r²SCAN+rVV10 run on In(101) on top of ThO2(111) (remark: this method failed a lab check: a work of adhesion's change between two substrates) finished: ideal work of separation = 0.560 J m-2, work of adhesion (lesser of the work of separation and twice the metal surface energy) = 0.558 J m-2, Young–Dupré contact angle = 85.4 °
r²SCAN+rVV10 run on LaYO3(110)/RbO(011), fit 3 finished: ideal work of separation = 0.505 J m-2, shortest nearest-neighbour distance across the interface = 2.40 Å, interfacial dipole shift = 1.18 eV
r²SCAN+rVV10 run on I41/amd YSi2(001) on Pm-3m SrTiO3(100) (remark: this method failed a lab check: work of separation) finished: ideal work of separation = 1.61 J m-2
r²SCAN+rVV10 run on Na(110)/IrGe4(10-11) finished: ideal work of separation = 1.38 J m-2, shortest nearest-neighbour distance across the interface = 2.82 Å, work function difference (film minus the substrate) = -1.68 eV
r²SCAN+rVV10 run on Mg2Si(110)/GeS(001) finished: ideal work of separation = 0.687 J m-2, shortest nearest-neighbour distance across the interface = 2.33 Å, interfacial dipole shift = 0.152 eV
r²SCAN+rVV10 run on Pm-3m HoTl(100) on Im-3 IrAs3(100) (remark: this method failed a lab check: work of separation) finished: ideal work of separation = 4.02 J m-2
r²SCAN+rVV10 run on BaTe(100)/cubic ZrO2(110) finished: ideal work of separation = 0.626 J m-2, shortest nearest-neighbour distance across the interface = 2.59 Å, interfacial dipole shift = 0.545 eV
r²SCAN+rVV10 run on LaLuO3(100)/Ge(110) finished: ideal work of separation = 1.41 J m-2, shortest nearest-neighbour distance across the interface = 1.88 Å, interfacial dipole shift = -1.57 eV
r²SCAN+rVV10 run on CoSi2(110)/NiSi3P4(102) (remark: this method failed a lab check: work of separation) finished: ideal work of separation = 2.32 J m-2
r²SCAN+rVV10 run on AgGaTe2(110)/CdSnAs2(110) finished: work of separation W_sep = 1.05 J m-2, smallest atom-to-atom distance between the two slabs = 2.41 Å, potential step due to the interface dipole = 0.03 eV
r²SCAN+rVV10 run on Nb(110)/LaOS(110) (remark: this method failed a lab check: work of separation) finished: ideal work of separation = 2.21 J m-2
r²SCAN+rVV10 run on rhombohedral Ga2O3(10-11)/CaO(100) finished: ideal work of separation = 1.15 J m-2, shortest nearest-neighbour distance across the interface = 1.90 Å, interfacial dipole shift = 2.56 eV
r²SCAN+rVV10 run on AlAs(110)/AlF3(10-14) finished: ideal work of separation = 0.91 J m-2, shortest nearest-neighbour distance across the interface = 1.80 Å, interfacial dipole shift = -1.38 eV
r²SCAN+rVV10 run on Hf3Si2(100)/rock-salt NbN(100) finished: ideal work of separation = 2.86 J m-2, shortest nearest-neighbour distance across the interface = 2.12 Å, work function difference (film minus the substrate) = 0.523 eV
r²SCAN+rVV10 run on CrB(111)/hexagonal YSi2(10-10) finished: ideal work of separation = 3.00 J m-2, shortest nearest-neighbour distance across the interface = 1.99 Å, work function difference (film minus the substrate) = 0.56 eV
r²SCAN+rVV10 run on I-42d MgGeP2(110) on I-42d AgAlS2(110), fit 3 finished: work of separation W_sep = 0.96 J m-2, smallest atom-to-atom distance between the two slabs = 2.14 Å, potential step due to the interface dipole = -0.19 eV
r²SCAN+rVV10 run on C2/c BiVO4(11-1) on P63mc GaN(10-10) finished: ideal work of separation = 1.06 J m-2, shortest nearest-neighbour distance across the interface = 1.89 Å, interfacial dipole shift = -0.534 eV
r²SCAN+rVV10 run on TiO(20-1)/YP(100) finished: ideal work of separation = 1.53 J m-2, shortest nearest-neighbour distance across the interface = 2.36 Å, work function difference (film minus the substrate) = -1.23 eV
r²SCAN+rVV10 run on Pd2B(010)/BaSnO3(100) (remark: this method failed a lab check: work of separation) finished: ideal work of separation = 1.41 J m-2
r²SCAN+rVV10 run on TiTe2(0001)/Bi2Al4O9(010) (remark: this method failed a lab check: work of separation) finished: ideal work of separation = 0.15 J m-2
r²SCAN+rVV10 run on Nb(110) on top of SrO-terminated SrTiO3(001) (remark: this method failed a lab check: a work of adhesion's change between two substrates) finished: ideal work of separation = 1.25 J m-2, work of adhesion (lesser of the work of separation and twice the metal surface energy) = 1.25 J m-2, Young–Dupré contact angle = 120 °
r²SCAN+rVV10 run on TaO2(100)/TiAl3(101) finished: ideal work of separation = 2.12 J m-2, shortest nearest-neighbour distance across the interface = 1.78 Å, work function difference (film minus the substrate) = 0.27 eV
r²SCAN+rVV10 run on K2SnCl6(100)/BaTe(100) finished: ideal work of separation = 0.248 J m-2, shortest nearest-neighbour distance across the interface = 3.13 Å, interfacial dipole shift = -0.424 eV
r²SCAN+rVV10 run on F-43m SiC(110) on Pnnm RuSb2(110) finished: ideal work of separation = 1.98 J m-2, shortest nearest-neighbour distance across the interface = 2.23 Å, interfacial dipole shift = 0.77 eV
r²SCAN+rVV10 run on TiSi2(021) (Cmcm)/SiGe(110) (remark: this method failed a lab check: work of separation) finished: ideal work of separation = 2.02 J m-2
r²SCAN+rVV10 run on SiC2N4(110)/AlP(110) finished: ideal work of separation = 0.772 J m-2, shortest nearest-neighbour distance across the interface = 1.94 Å, interfacial dipole shift = -0.474 eV
r²SCAN+rVV10 run on ThP(100)/YPt3(100) finished: ideal work of separation = 3.43 J m-2, shortest nearest-neighbour distance across the interface = 2.53 Å, work function difference (film minus the substrate) = -2.42 eV
r²SCAN+rVV10 run on PtIn2(111)/InSe(0001) (P-6m2) (remark: this method failed a lab check: work of separation) finished: ideal work of separation = 0.40 J m-2
r²SCAN+rVV10 run on ScF3(110)/Ba3V2O8(01-12) finished: ideal work of separation = 1.55 J m-2, shortest nearest-neighbour distance across the interface = 1.98 Å, interfacial dipole shift = 2.34 eV
r²SCAN+rVV10 run on TiSi(210)/YZn(100) finished: ideal work of separation = 2.56 J m-2, shortest nearest-neighbour distance across the interface = 2.36 Å, work function difference (film minus the substrate) = 0.130 eV
r²SCAN+rVV10 run on CuAlSe2(110)/ZnGeAs2(110) finished: ideal work of separation = 1.37 J m-2, shortest nearest-neighbour distance across the interface = 2.33 Å, interfacial dipole shift = 0.0435 eV
r²SCAN+rVV10 run on P-3m1 HfS2(0001) on Fm-3m Na2S(111) finished: ideal work of separation = 0.32 J m-2, shortest nearest-neighbour distance across the interface = 2.79 Å, interfacial dipole shift = 1.42 eV